DFT (PBEsol) gives SrMgZnAl2 (Imm2) a lowest zone-center optical phonon frequency (negative if imaginary) of 107.6 1/cm, a λep of 0.279 and an electron mean free path (EMFP) at 300 K of 12.65 nm. DFT (PBEsol) gives BaCa3Se4 (P4/mmm) (under 2 GPa) a lowest zone-center optical phonon frequency (negative if imaginary) of 44.74 1/cm, an orientationally averaged electronic relative permittivity εr,∞ of 5.904, a polarization-averaged long-wavelength refractive index of 2.430 and a refractive index difference ne − no of 0.003. DFT (PBEsol) predicts that BaCdAg2Zn (F222) (remark: doubtful: it relaxed to a cell whose proportions differ from the given one's by over 8%) has a lowest zone-center optical phonon frequency (negative if imaginary) of 50.41 1/cm. r2SCAN meta-GGA gives Sc2GeTe4 (C2/m) a lowest zone-center optical phonon frequency (negative if imaginary) of 49.95 1/cm, a κl,avg (300 K) of 0.913 W/(m K) and a directionally averaged lattice thermal conductivity at 300 K without isotope scattering of 0.915 W/(m K). r2SCAN meta-GGA gives TlNaCdO2 (C2/m) a lowest zone-center optical phonon frequency (negative if imaginary) of 33.65 1/cm. DFT (PBEsol) gives YCrF6 (R-3) ((0001)-plane biaxial strain: -1.5%) a lowest zone-center optical phonon frequency (negative if imaginary) of 43.58 1/cm. r2SCAN meta-GGA gives Cu2PbSTeSe (P21) a lowest zone-center optical phonon frequency (negative if imaginary) of 22.52 1/cm. PET-OMAD-S (machine-learned potential) predicts that MgZn3Se3Te (P3m1) has a lowest zone-center optical phonon frequency (negative if imaginary) of 36.65 1/cm. Stillinger-Weber (force field) gives Hg6S5Se (P3m1) a lowest zone-center optical phonon frequency (negative if imaginary) of 25.41 1/cm. r2SCAN meta-GGA predicts that CsYRuH6 (F-43m) has a lowest zone-center optical phonon frequency (negative if imaginary) of -168.0 1/cm, an orientationally averaged electronic relative permittivity εr,∞ of 5.155, a polarization-averaged long-wavelength refractive index of 2.271 and a refractive index difference ne − no of 0.000. MACE-MPA-0 (machine-learned potential) predicts that InCoF6 (R-3) has a lowest zone-center optical phonon frequency (negative if imaginary) of 82.01 1/cm. DFT-LDA predicts that 3R-silver gallium oxide (+4.5% shear deformation between [11-20] and [0001]) has a lowest zone-center optical phonon frequency (negative if imaginary) of 82.29 1/cm. PET-MAD-S 1.6 (machine-learned potential) gives InAlAsBi (P2221) a lowest zone-center optical phonon frequency (negative if imaginary) of 37.53 1/cm. DFT (PBEsol) predicts that Pt5Cu (P-62m) has a lowest zone-center optical phonon frequency (negative if imaginary) of 55.54 1/cm, a phonon contribution to the basal-plane electrical resistivity at 300 K of 26.73 μΩ-cm, a phonon-limited electrical resistivity ρc at 300 K of 44.38 μΩ-cm, a λep of 0.673 and an electron mean free path (EMFP) at 300 K of 2.880 nm. HSE06 hybrid DFT gives Li2InAlS2Se2 (C2) a lowest zone-center optical phonon frequency (negative if imaginary) of 82.84 1/cm. PET-OMAD-S (machine-learned potential) gives rock-salt indium monoselenide ((001)-plane biaxial strain: +0.75%) a lowest zone-center optical phonon frequency (negative if imaginary) of 90.37 1/cm. PET-OMat-S (machine-learned potential) gives InGa2AlN2As2 (Pm) (at 4 GPa) a lowest zone-center optical phonon frequency (negative if imaginary) of 53.54 1/cm. MACE-MPA-0 (machine-learned potential) gives Ta2Nb5 (R-3m) a lowest zone-center optical phonon frequency (negative if imaginary) of 86.35 1/cm. PET-OMAD-S (machine-learned potential) predicts that HfSn2NbS8 (C2/m) has a lowest zone-center optical phonon frequency (negative if imaginary) of 19.17 1/cm. HSE06 hybrid DFT gives LaTi3 (Cmmm) (remark: doubtful: it relaxed to a cell whose proportions differ from the given one's by over 8%) a lowest zone-center optical phonon frequency (negative if imaginary) of 48.57 1/cm. DFT (PBEsol) gives AlNiCu2 (Pmm2) a lowest zone-center optical phonon frequency (negative if imaginary) of 151.9 1/cm, a λep of 0.188 and an electron mean free path (EMFP) at 300 K of 16.73 nm. DFT (PBEsol) gives BaHBrCl (Pm) (under 1 GPa) a lowest zone-center optical phonon frequency (negative if imaginary) of 47.08 1/cm. HSE06 hybrid DFT gives Zn2GaAl (C2/m) (under 12 GPa) a lowest zone-center optical phonon frequency (negative if imaginary) of 93.65 1/cm. r2SCAN meta-GGA gives In4GaAsSb4 (Imm2) (-2.4% biaxial strain in the (001) plane) a lowest zone-center optical phonon frequency (negative if imaginary) of 33.79 1/cm.